DFT results

According to r2SCAN+U, a (0 0 1)-oriented surface of AgMnPO4 (space group P-1, no. 2) (terminated by O over P) has a calculated surface band gap of 2.17 eV.

At the r2SCAN + spin-orbit coupling level, PrAgSn (space group P6_3mc, no. 186) (remark: The undoped crystal's own electrons and holes change the coefficient by 10 μV/K or more up to 10²⁰ per cm³ at 300 K, up to 10²⁰ at 600 K and up to 10²⁰ at 900 K, and the second set's often at heavier doping and lower temperature too. Those values, of which some even have their sign reversed, hang on the overlap, and on giving electrons and holes the same relaxation time. r2SCAN can close a real gap. In the DFT code and without spin-orbit coupling, HSE06 gives these bands no gap) shows an intrinsic Seebeck coefficient at 300 K with DOS scattering of 55 uV/K, an intrinsic Seebeck coefficient at 600 K with DOS scattering of 67 uV/K and an intrinsic Seebeck coefficient at 900 K with DOS scattering of 47 uV/K.

At the r²SCAN level, K2Zn3ScF12 (space group R-3m) shows an imaginary part of the dielectric constant due to interband transitions at 0.5 eV of 9.7, an imaginary part of the dielectric constant due to interband transitions at 0.75 eV of 0.98, an imaginary part of the dielectric constant due to interband transitions at 1 eV of 0.11, an imaginary part of the dielectric constant due to interband transitions at 1.25 eV of 0.21, an imaginary part of the dielectric constant due to interband transitions at 1.5 eV of 0.46 and an imaginary part of the dielectric constant due to interband transitions at 2 eV of 0.49.

According to HSE06 + spin-orbit coupling, holes in γ-Ca2SiO4 (space group Pnma, no. 62) has a thermopower S with 1e+18 carriers/cm³ at 600 K of 778 uV/K, a thermopower S with 1e+19 carriers/cm³ at 600 K of 579 uV/K, a thermopower S with 1e+20 carriers/cm³ at 600 K of 381 uV/K and a thermopower S with 1e+21 carriers/cm³ at 600 K of 185 uV/K.

According to r²SCAN, Hf5Rh6Pd (space group Immm, no. 71) has an average Hf Bader charge of 1.70 e, an average Rh Bader charge of -1.31 e and an average Pd Bader charge of -0.63 e.

At the GGA-PBEsol level, CuCrO4 (space group Cmcm, no. 63) (uniaxial strain ε = -0.8% along [100]) shows a total magnetic moment per atom of 0.17 μ_B/atom.

According to r2SCAN+U, Sc7W3O20 (space group P2, no. 3) (non-spin-polarized) has a volume per atom of 11.7 Å^3/atom.

According to HSE, copper at an interstitial site in non-crystalline Zr2Al2O7 (arithmetic mean over sites) (remark: this method missed its lab check; a learned potential made the glass) has an unrelaxed charge transition level from E_VBM, -1 → 0 in the -1 geometry of 2.61 eV and an Ec − E_vert(-1→0) of 2.68 eV.

At the r²SCAN level, CuNbO3 (space group P2_1/c, no. 14) shows a C44 of 41.8 GPa, a C55 of 60.7 GPa, a C66 of 78.4 GPa, a C15 of -5.2 GPa, a C25 of 28.7 GPa and a C35 of 22.6 GPa.

At the r2SCAN + spin-orbit coupling level, holes in Mg(H2PO4)2·2H2O (space group P2_1/c, no. 14) (remark: The holes are so heavy that they may hop rather than move in bands, which the calculation assumes) shows a thermopower S with 1e+18 carriers/cm³ at 600 K of 830 uV/K, a thermopower S with 1e+19 carriers/cm³ at 600 K of 632 uV/K, a thermopower S with 1e+20 carriers/cm³ at 600 K of 433 uV/K and a thermopower S with 1e+21 carriers/cm³ at 600 K of 232 uV/K.

According to HSE, cubic perovskite BaNbO3 has a D(E) averaged from about 0.2 eV below to about 0.2 eV above EF of 0.210 states/eV per atom.

According to r²SCAN, C10H6As4O4 (space group Fmmm, no. 69) (+1.2% equibiaxial strain in (001)) has a D(E) averaged from about 0.4 eV below to about 0.4 eV above EF of 0.052 states/eV per atom.

At the PET-OMat-S (machine-learned potential) level, OsIn3 (space group P4_2/mnm, no. 136) shows a wavenumber of the lowest-lying optical phonon at the Brillouin zone centre (negative if imaginary) of 48.85 cm^-1.

At the r²SCAN level, ErMn2Si2 (space group I4/mmm, no. 139) (remark: metallic, and in good metals electrons carry most of the heat) shows a Pugh ratio (K/G) of 1.48, a P-wave velocity VP of 5.94 km/s, a transverse sound velocity of 3.54 km/s, a Debye velocity of 3.92 km/s, a Debye characteristic temperature of 469 K and a minimum lattice thermal conductivity of 1.2 W/(m K).

At the r2SCAN+rVV10 level, Cs2PtBr3Cl (space group Amm2, no. 38) shows an E_hull of 66 meV/atom, a cohesive energy of the solid of 3.32 eV atom⁻¹, a mass density of 4.48 g cm⁻³ and a DFT+SOC formation energy of -1.385 eV atom⁻¹.

According to r²SCAN, Mg2CuAg (space group Fm-3m, no. 225) has a ħω_p of 8.50 eV, an rms electron group velocity at EF of 12.9 ×10⁵ m/s and a figure of merit ρ0λ of 8.93 ×10⁻¹⁶ Ω m².